* Ag₃(CO₃)₂ (P1̄, triclinic): hybrid DFT (HSE06) computed direct band gap 1.07 eV
* Ta₄GaC₃ (P6₃/mmc, hexagonal): DFT (r2SCAN) ħω_p,a 4.2 eV, plasma frequency ω_p along c 3.5 eV
* ZnBiP₁₄ (Pnma, orthorhombic): DFT (r2SCAN) EFG V_zz (Zn) -2.98 ×10²¹ V/m², η_Q(Zn) 0.89, absolute value of eQV_zz/h at the zinc nucleus 8.79 MHz, highest-frequency Zn NQR line 2.37 MHz, EFG V_zz (Bi) 63.1 ×10²¹ V/m², η_Q(Bi) 0.20
* NaEuBO3 (C2/m): DFT (r2SCAN) computed bandgap 0.22 eV
* Ca₅NbN₅ (Cm, monoclinic): DFT (r2SCAN) peak electromechanical coupling k² of the shear thickness mode 3.3 %, largest effective transverse piezoelectric coefficient of a clamped film 0.63 C/m2, maximum harvesting FOM (e_31,f)²/(ε_0ε_r) 2.8 GPa
* Rb₄AmF₁₀ (C2/m, monoclinic): DFT (r2SCAN) convex hull distance ΔE_hull 20 meV atom⁻¹, E_coh 3.82 eV/atom, density 4.36 g/cm³, formation enthalpy with spin-orbit coupling -2.923 eV/atom
* VCr₅Ir₆ (Immm, orthorhombic): DFT (r2SCAN) logarithmic volume derivative of the magnetic moment 1.55, bulk modulus (K) 239 GPa
* AgZn2BO4 (I-42m), (100) surface, 11.8 Å film: hybrid DFT (HSE06) valence band maximum below the vacuum level 7.36 eV
* Ca2Ni12As7 (P-6): DFT (r2SCAN) 11 component of the elastic stiffness tensor in Voigt notation 222 GPa, 12 component of the elastic stiffness tensor in Voigt notation 120 GPa, 13 component of the elastic stiffness tensor in Voigt notation 100 GPa, 33 component of the elastic stiffness tensor in Voigt notation 208 GPa, 44 component of the elastic stiffness tensor in Voigt notation 34.6 GPa
* MgCd₂Se₃ (Imm2, orthorhombic): r²SCAN and r²SCAN+rVV10 static k value 8.5
* TiMnIrGe (F4̄3m, cubic): DFT (r2SCAN) rms atomic displacement of titanium per Cartesian direction at 0 K 0.038 Å, rms atomic displacement of manganese per Cartesian direction at 0 K 0.037 Å, rms atomic displacement of iridium per Cartesian direction at 0 K 0.027 Å, rms atomic displacement of germanium per Cartesian direction at 0 K 0.036 Å
* MoCr₄Al (F4̄3m, cubic), uniaxial ε_[110] = +1.5%, ε_⊥ = 0: DFT (r2SCAN) computed bandgap 0.00 eV
* Au₆ZnGa (Cmmm, orthorhombic), under +2.25% shear between [010] and [100]: DFT (r2SCAN) computed bandgap 0.00 eV
* Ag2Nb4O11 (Cc): DFT (r2SCAN) 11 component of the elastic stiffness tensor in Voigt notation 172 GPa, 12 component of the elastic stiffness tensor in Voigt notation 141 GPa, 13 component of the elastic stiffness tensor in Voigt notation 94.7 GPa, 22 component of the elastic stiffness tensor in Voigt notation 308 GPa, 23 component of the elastic stiffness tensor in Voigt notation 93.8 GPa, 33 component of the elastic stiffness tensor in Voigt notation 240 GPa
* Mn₂Ti₃O₈ (C2/m, monoclinic): hybrid DFT (HSE06) computed direct band gap 3.00 eV
* ordered Mg₀.₅Zn₀.₅Se (P3m1, trigonal): DFT (LDA) computed widest gap in the density of states around E_F 1.384 eV, computed energy gap between occupied and unoccupied states 1.384 eV
* Sr₃TiO₅ (I4/mcm, tetragonal), holes: HSE06 with spin–orbit coupling thermoelectric power (TEP) at 900 K with doping of 1e+18 per cubic centimetre 856 uV/K, thermoelectric power (TEP) at 900 K with doping of 1e+19 per cubic centimetre 657 uV/K, thermoelectric power (TEP) at 900 K with doping of 1e+20 per cubic centimetre 459 uV/K, thermoelectric power (TEP) at 900 K with doping of 1e+21 per cubic centimetre 260 uV/K
* AgHgPS4 (Pc), (010) surface, ending in S over HgS: DFT (r2SCAN) isotropic surface stress f (tensile positive) 0.2 N/m
* BaPd₂Ga₂ (C2/c, monoclinic): DFT (r2SCAN) G-modulus 18.2 GPa, Young's modulus (Y) 50.2 GPa, negative ratio of transverse to axial strain 0.38, density 7.29 g/cm³, bulk modulus (K) 66.3 GPa, universal anisotropic index 0.39
* YMgPt₂Ga₂ (P3̄m1, trigonal): DFT (r2SCAN) bulk modulus K 113 GPa
* barium samarium niobate (Ba₂SmNbO₆) (Fm3̄m, cubic), (111) slab, a half layer of Sm termination above Ba, from the bulk band edges: DFT (r2SCAN) (remark: 4f levels left out) surface electron affinity (EA) -0.33 eV
* Sb₂AsS₂ (C2/m, monoclinic), electrons as charge carriers: r²SCAN with spin–orbit coupling (remark: The undoped crystal's own electrons and holes change the coefficient by 10 μV/K or more up to 10¹⁸ per cm³ at 600 K and up to 10¹⁹ at 900 K, and the second set's often at heavier doping and lower temperature too. Those values hang on the gap, and on giving electrons and holes the same relaxation time. r2SCAN usually makes a gap too narrow. HSE06 gives these bands a gap of 0.59 eV) thermoelectric power (TEP) at 600 K with doping of 1e+18 per cubic centimetre -295 uV/K, thermoelectric power (TEP) at 600 K with doping of 1e+19 per cubic centimetre -281 uV/K, thermoelectric power (TEP) at 600 K with doping of 1e+20 per cubic centimetre -125 uV/K, thermoelectric power (TEP) at 600 K with doping of 1e+21 per cubic centimetre -69 uV/K
* La₃In₂Al (P3̄m1, trigonal): DFT (r2SCAN) EFG V_zz (Al) 0.02 ×10²¹ V/m²
* (C₄H₆O₂N₂)(C₂H₂O₄)·2H₂O (P1̄, triclinic): r²SCAN+rVV10 electron density-of-states effective mass 11 m₀, N_C (300 K) 8.8e+20 cm^-3, ΔE to next CB 0.85 eV, m_h 15 m₀, hole density-of-states effective mass 16 m₀, VB effective density of states at 300 K 1.7e+21 cm^-3
* TlTaWO₆ (Ima2, orthorhombic): r²SCAN shifted to the HSE06 gap zero-frequency electronic refractive index 2.15, high-frequency relative permittivity 4.64, refractive index at a wavelength of 589 nm 2.23, birefringence in the long-wavelength limit 0.071, 589 nm birefringence 0.086, Abbe number (ν_d) 21
* Mg5Rh6As6 (Im-3m): a learned potential, on a structure that the potential relaxed and DFT didn't volume after relaxation with a machine-learning interatomic potential instead of DFT 16.04 Å³ per atom, formation energy from a machine-learning potential on its own relaxed structure without DFT relaxation -0.673 eV/atom, ML-potential decomposition energy (negative if stable, structure relaxed by the potential and not by DFT) 40 meV atom⁻¹
* SiO2 (I-42d): DFT (r2SCAN) largest electro-optic tensor element r_ij 0.58 pm/V, largest product of the cubed refractive index and the Pockels coefficient 1.83 pm/V, highest n³r normalized by the relative permittivity in the field direction 0.49 pm/V
* WTi2C2Si (P3m1), neutral Si vacancy (next to 3 Ti and 3 W), 48-atom cell: hybrid DFT (HSE06) density of electronic states g(E) within roughly 0.4 eV on either side of the Fermi level 0.313 states/eV per atom
* omega-phase zirconium, T/K = 300: DFT (r2SCAN) median phonon MFP for thermal transport 29 nm, median v_g (heat carriers) 2.5 km s⁻¹, τ_median of heat-conducting phonons 11 ps
* Cu2GaAlSe4 (I-42m): GW (G0W0 from r²SCAN) quasiparticle weight at the valence band maximum 0.72, quasiparticle renormalization factor Z at the CBM 0.79
* 1T-niobium(IV) sulfide: r²SCAN+D3(BJ) volume per atom 19.3 Å³ per atom
* Sc₂IrAgGa₄ (Amm2, orthorhombic): DFT (r2SCAN) Ga 4s orbital occupancy per atom 1.1, Ga 4s-band center vs. E_F (occupied states) -6.99 eV, Ga 4p orbital occupancy per atom 2.4, Ga 4p-band center vs. E_F (occupied states) -3.35 eV